Calculated properties

formula; space group; case; functional; remark; result
intermetallic Ca2PdAg; P21/m, monoclinic; -; DFT-r2SCAN; -; "elastic stiffness constant C11 71.5 GPa; elastic stiffness constant C12 40.4 GPa; elastic stiffness constant C13 29.0 GPa; elastic stiffness constant C22 72.2 GPa; elastic stiffness constant C23 39.4 GPa; elastic stiffness constant C33 58.8 GPa"
copper aluminum selenide Cu3AlSe4; I-42m, tetragonal; -; DFT-r2SCAN; -; "mean Bader effective charge Q_B of Cu 0.49 e; mean Bader effective charge Q_B of Al 2.19 e; mean Bader effective charge Q_B of Se -0.92 e"
FeZnSiO4; Cmcm, orthorhombic; -; r²SCAN+U; -; "mean Bader effective charge Q_B of Zn 1.33 e; mean Bader effective charge Q_B of Fe 1.52 e; mean Bader effective charge Q_B of Si 3.30 e; mean Bader effective charge Q_B of O -1.54 e"
ScMn2Ga5; P4/mmm; -; DFT-r2SCAN; -; volume 15.7 Å3/atom
Sn2Rb2Ge2O7; P-3m1, trigonal; -; DFT-HSE06; -; "calculated smallest direct band-gap energy E_g,dir 4.10 eV; calculated E_gap with SO coupling 3.48 eV; calculated SOC-corrected minimum direct gap 4.10 eV"
LiH6I; Immm; -; r²SCAN+rVV10 shifted to the HSE06 gap; -; "absorption threshold for vertical transitions at α = 1 μm⁻¹ 5.88 eV; calculated onset energy in excess of the band gap E_g 0.04 eV; absorption threshold for vertical transitions at α = 10 μm⁻¹ 6.23 eV; 589 nm absorption coefficient due to k-conserving transitions 0.00 per μm; ideal solar cell efficiency for a 0.5 μm thick absorber with direct absorption only 0.0 %"
cesium potassium chromium bromide Cs3KCr2Br9; P-3m1, trigonal; -; r²SCAN+U+rVV10; -; "Cs 5p PDOS per atom integrated over occupied states 6.0; mean energy of the filled cesium 5p states measured from the valence band edge -7.97 eV; K 3p PDOS per atom integrated over occupied states 6.0; mean energy of the filled potassium 3p states measured from the valence band edge -13.28 eV; Cr 3d PDOS per atom integrated over occupied states 4.6; mean energy of the filled chromium 3d states measured from the valence band edge -2.88 eV"
AlGa3P3Sb; R3m, rhombohedral; -; DFT-r2SCAN; -; lowest zone-center optical phonon frequency (negative if imaginary) 49.78 cm⁻¹
lanthanum nickel silicide La3Ni2Si4; C2/m, monoclinic; -; DFT-r2SCAN; -; "mean atoms-in-molecules (AIM) basin volume for La 22.2 Å³; mean atoms-in-molecules (AIM) basin volume for Ni 16.5 Å³; mean atoms-in-molecules (AIM) basin volume for Si 20.8 Å³"
intermetallic Mg5Pt; Pmma, orthorhombic; -; DFT-r2SCAN; -; "unscreened free-carrier plasma energy ħω_p 5.76 eV; smallest eigenvalue of the unscreened plasma frequency tensor 5.21 eV; lowest-energy plasmon 10.10 eV; localised surface plasmon Q factor (−ε_1/ε_2) for 633 nm light 2.2; total solar absorptance of an opaque surface 17 %; visible light transmission (VLT) through a 10 nm film 32 %"
AgP3Se6; C2, monoclinic; p-type conduction; r²SCAN+SOC; The undoped crystal's own electrons and holes change the coefficient by 10 μV/K or more up to 10¹⁸ per cm³ at 900 K, and the second set's often at heavier doping and lower temperature too. Those values hang on the gap, and on giving electrons and holes the same relaxation time. r2SCAN usually makes a gap too narrow. HSE06 gives these bands a gap of 1.38 eV; (S²σ/τ)_max at T = 300 K subject to abs(S) ≥ 100 μV/K 4.4 ×10¹⁰ W/(m K² s)
Zn2GeSiN4; P21, monoclinic; silicon vacancy; DFT-HSE06; further charges may be stable; "(2+/+) double donor level above the valence band 1.44 eV; (2+/+) double donor level below the conduction band 2.72 eV; (+/0) donor level above the valence band 2.14 eV; (+/0) donor level below the conduction band 2.02 eV"